Simulation summary

crystal  space group  system  functional  remark  result  experiment
Mo1 O6 Te1  R-3, no. 148  oxygen self-interstitial  HSE  -  transition level ε(2+/+) measured from the VBM 1.53 eV; transition level ε(2+/+) measured down from the CBM 1.34 eV  -
monoclinic HfO2  -  complex formed by the fluorine interstitial and carbon on the oxygen site  r²SCAN  C_O–F_i(+1) can rearrange into a lower defect; C_O–F_i can rearrange into a lower defect  transition level ε(+/0) measured from the VBM 2.47 eV  -
SrSeO3  P21/m  Li on Sr's site  DD-RSH-CAM  further charges may be stable  transition level ε(0/-) measured from the VBM 1.67 eV; transition level ε(0/-) measured down from the CBM 5.12 eV  -
SrY2O4  Fd-3m  interstitial H  DD-RSH-CAM  -  transition level ε(+/-) measured from the VBM 5.00 eV; transition level ε(+/-) measured down from the CBM 1.84 eV  -
amorphous Al-O-N (42.9 at.% O and 14.3 at.% N, balance Al)  -  gallium on the aluminum site, site average  HSE  this method failed its lab check in oxides; a learned potential made the glass; the carrier often lies away from the defect  transition level ε(+/0) measured from the VBM 0.96 eV; transition level ε(+/0) measured down from the CBM 3.61 eV  -
Cd1 Mg2 O4 Zn1  I-42m, no. 121  oxygen-site vacancy  r2SCAN with HSE06 band edges  further charges may be stable  transition level ε(2+/+) measured from the VBM 1.53 eV; transition level ε(2+/+) measured down from the CBM 1.45 eV; transition level ε(+/0) measured from the VBM 1.74 eV; transition level ε(+/0) measured down from the CBM 1.25 eV  -
Sc2 Se3  Fddd, no. 70  zirconium on the scandium site, at (x, y, z) = (0.12, 0.12, 0.04), Wyckoff 16g  HSE  further charges may be stable  transition level ε(+/0) measured from the VBM 1.44 eV; transition level ε(+/0) measured down from the CBM 0.02 eV  -
MgCdO2  R3m  In on Cd's site  r2SCAN with HSE06 band edges  -  transition level ε(+/0) measured from the VBM 2.12 eV; transition level ε(+/0) measured down from the CBM 0.06 eV  -
HfZrO4  Pc  vacancy of Zr next to interstitial H, an ordered alloy  PBE0  -  transition level ε(-/3-) measured from the VBM 2.06 eV  -
tetragonal SiS2  -  fluorine on the sulfur site  r2SCAN with HSE06 band edges  -  transition level ε(+/0) measured from the VBM 2.04 eV; transition level ε(+/0) measured down from the CBM 2.16 eV; transition level ε(0/-) measured from the VBM 2.99 eV; transition level ε(0/-) measured down from the CBM 1.21 eV  -
Ga2 Ge1 Se1  I-42d, no. 122  silicon on the gallium site  HSE  -  transition level ε(+/0) measured from the VBM 1.20 eV; transition level ε(+/0) measured down from the CBM 0.00 eV  -
4H-SiC  -  sulfur on the carbon site  r²SCAN  -  transition level ε(2+/+) measured from the VBM 2.08 eV; transition level ε(+/0) measured from the VBM 2.35 eV  SiC (4H, P63mc): defect level below the conduction band 275 meV (for S, donor, hexagonal site (assignment uncertain), Hall effect)
Be2PN3  Cmc21  N vacancy, site 8b at 0.16 0.17 0.38  HSE  further charges may be stable  transition level ε(3+/2+) measured from the VBM 0.52 eV; transition level ε(3+/2+) measured down from the CBM 5.80 eV; transition level ε(2+/+) measured from the VBM 0.74 eV; transition level ε(2+/+) measured down from the CBM 5.59 eV; transition level ε(+/-) measured from the VBM 4.59 eV; transition level ε(+/-) measured down from the CBM 1.74 eV  -
B2 Ba2 Mg1 O6  R-3m, no. 166  oxygen self-interstitial  r2SCAN with HSE06 band edges  further charges may be stable  transition level ε(-/2-) measured from the VBM 2.28 eV; transition level ε(-/2-) measured down from the CBM 4.32 eV  -
ordered Sc0.25Ga0.75N  Cm, no. 8  scandium-site vacancy  r2SCAN with HSE06 band edges  further charges may be stable  transition level ε(3+/2+) measured from the VBM 1.17 eV; transition level ε(3+/2+) measured down from the CBM 2.22 eV; transition level ε(2+/+) measured from the VBM 1.31 eV; transition level ε(2+/+) measured down from the CBM 2.08 eV; transition level ε(+/0) measured from the VBM 1.40 eV; transition level ε(+/0) measured down from the CBM 1.98 eV  -
O7 S1 Te2  Pmn2_1, no. 31  antimony on the tellurium site  r2SCAN+rVV10 with HSE06 band edges  The perfect crystal gains by a distortion that a defect or a carrier set off in another calculation, so it is probably unstable at 0 K, and these numbers are for the undistorted form  transition level ε(+/-) measured from the VBM 1.76 eV; transition level ε(+/-) measured down from the CBM 2.69 eV  -
O2 Zr1  Pca2_1, no. 29  platinum on the zirconium site  HSE  -  transition level ε(-/2-) measured from the VBM 2.93 eV; transition level ε(-/2-) measured down from the CBM 2.58 eV; transition level ε(2-/4-) measured from the VBM 4.03 eV; transition level ε(2-/4-) measured down from the CBM 1.48 eV  -
Ag3TaS4  P-43m  interstitial H  DD-RSH-CAM  -  transition level ε(+/-) measured from the VBM 2.13 eV; transition level ε(+/-) measured down from the CBM 1.59 eV  -
trigonal Y2O2S  -  oxygen antisite on the sulfur site  DD-RSH-CAM  -  transition level ε(+/0) measured from the VBM 0.29 eV; transition level ε(+/0) measured down from the CBM 4.59 eV; transition level ε(0/-) measured from the VBM 4.54 eV; transition level ε(0/-) measured down from the CBM 0.35 eV; transition level ε(-/2-) measured from the VBM 4.64 eV; transition level ε(-/2-) measured down from the CBM 0.24 eV  -
Ba3Nb2O2(PO4)4  P-1  C on O's site, site 2i at 0.05 0.19 0.22  HSE  further charges may be stable  transition level ε(+/0) measured from the VBM 3.24 eV; transition level ε(+/0) measured down from the CBM 1.66 eV; transition level ε(0/-) measured from the VBM 3.53 eV; transition level ε(0/-) measured down from the CBM 1.36 eV; transition level ε(-/2-) measured from the VBM 3.75 eV; transition level ε(-/2-) measured down from the CBM 1.15 eV  -
Mg3 O6 W1  R-3, no. 148  oxygen self-interstitial  r2SCAN with HSE06 band edges  -  transition level ε(2+/+) measured from the VBM 0.86 eV; transition level ε(2+/+) measured down from the CBM 3.94 eV; transition level ε(+/0) measured from the VBM 1.41 eV; transition level ε(+/0) measured down from the CBM 3.40 eV; transition level ε(0/2-) measured from the VBM 2.73 eV; transition level ε(0/2-) measured down from the CBM 2.08 eV  -
Au3 Sb4 Y3  I-43d, no. 220  hydrogen interstitial  r2SCAN with HSE06 band edges  -  transition level ε(+/0) measured from the VBM 0.96 eV; transition level ε(+/0) measured down from the CBM 0.01 eV  -
Br1 I1 Pb1  Pnma, no. 62  bromine-site vacancy  HSE  further charges may be stable  transition level ε(+/-) measured from the VBM 2.44 eV; transition level ε(+/-) measured down from the CBM 0.82 eV  -
Ac1 Ag1 Ca1 Te3  P2_1/m, no. 11  silver-site vacancy  r2SCAN+rVV10 with HSE06 band edges  further charges may be stable  transition level ε(0/-) measured from the VBM 0.09 eV; transition level ε(0/-) measured down from the CBM 1.39 eV  -
delafossite AgScO2  -  oxygen self-interstitial  HSE  -  transition level ε(+/0) measured from the VBM 0.39 eV; transition level ε(+/0) measured down from the CBM 3.13 eV; transition level ε(0/-) measured from the VBM 1.45 eV; transition level ε(0/-) measured down from the CBM 2.06 eV; transition level ε(-/2-) measured from the VBM 2.40 eV; transition level ε(-/2-) measured down from the CBM 1.11 eV  -
F5 Sr1 Y1  C2/c, no. 15  fluorine-site vacancy, 8f lattice site located at 0.24, 0.46, 0.6  HSE  further charges may be stable  transition level ε(+/0) measured from the VBM 7.61 eV; transition level ε(+/0) measured down from the CBM 1.87 eV; transition level ε(0/-) measured from the VBM 8.33 eV; transition level ε(0/-) measured down from the CBM 1.16 eV  -
ordered Cd0.25Zn0.75S  P-43m, no. 215  sulfur antisite on the cadmium site  DD-RSH-CAM  -  transition level ε(+/0) measured from the VBM 1.24 eV; transition level ε(+/0) measured down from the CBM 2.37 eV; transition level ε(0/-) measured from the VBM 2.43 eV; transition level ε(0/-) measured down from the CBM 1.17 eV; transition level ε(-/2-) measured from the VBM 2.45 eV; transition level ε(-/2-) measured down from the CBM 1.15 eV  -
Rb2Pt3S4  Fmmm  S vacancy  HSE  -  transition level ε(+/0) measured from the VBM 0.08 eV; transition level ε(+/0) measured down from the CBM 2.29 eV; transition level ε(0/-) measured from the VBM 2.21 eV; transition level ε(0/-) measured down from the CBM 0.16 eV  -
h-BN  P6_3/mmc, no. 194  complex formed by a nitrogen antisite on the boron site and a nitrogen antisite on the boron site  PBE0  the host may rearrange around N_B–N_B(-1)  transition level ε(0/-) measured from the VBM 5.07 eV  -
As1 Ru1 Ta1  F-43m, no. 216  oxygen on the arsenic site  HSE  -  transition level ε(2-/3-) measured from the VBM 1.12 eV; transition level ε(2-/3-) measured down from the CBM 0.21 eV  -
Ba1 Cu2 F2 Se2 Sr1  P4mm, no. 99  bromine on the selenium site, 1a (0, 0, 0.5)  r2SCAN with HSE06 band edges  -  transition level ε(+/-) measured from the VBM 2.09 eV; transition level ε(+/-) measured down from the CBM 0.44 eV  -
Si  -  complex formed by the carbon interstitial and a substitutional phosphorus dopant  HSE  -  transition level ε(+/0) measured from the VBM 0.26 eV; transition level ε(+/0) measured down from the CBM 0.88 eV; transition level ε(0/-) measured from the VBM 0.71 eV; transition level ε(0/-) measured down from the CBM 0.43 eV  -